With HSE12s, we obtain for CuSe (#59) (at the lattice parameters of CuTe) a calculated band-gap energy of 0.0 eV.